We ran r²SCAN on Ca2Pd2Bi [Immm] and found that its states at Fermi level with spin-orbit coupling is 0.38 per eV per atom.
When AgTe5 [Cm, #8] is calculated with r2SCAN+rVV10, the states at Fermi level with spin-orbit coupling is 0.37 per eV per atom.
When Hf3Rh2CuGaAl2 [Amm2, #38] is calculated with r²SCAN, the states at Fermi level with spin-orbit coupling is 0.24 per eV per atom.
When Rh2PdSn2 [P4/mbm, #127] is calculated with r²SCAN, the states at Fermi level with spin-orbit coupling is 0.39 per eV per atom.
We ran r²SCAN on Pd8BiTe2 [Cm] and found that its states at Fermi level with spin-orbit coupling is 0.47 per eV per atom.
We ran r2SCAN+U+rVV10 on TlCoFe2Cl8 [P-1, #2] and found that its states at Fermi level with spin-orbit coupling is 0.64 per eV per atom.